Calculated properties

With r2SCAN, we obtain for Y2Ni5P3 in Cmc2_1, orthorhombic a unit cell volume of 577.2 Å³ and a number of formula units Z of 4.
Calculations on Ag2NiAu9 in C2/m with EAM (force field) yield a unit cell volume of 394.2 Å³ and a number of formula units Z of 2.
With PET-OMAD-S (machine-learned potential), we obtain for SrMg2Sb2 in I4/mmm, tetragonal a unit cell volume of 283.5 Å³ and a number of formula units Z of 2.
Calculations on PbGe2Si5 in Pmm2, orthorhombic with PBEsol yield a unit cell volume (Z = 1) of 181.3 Å³.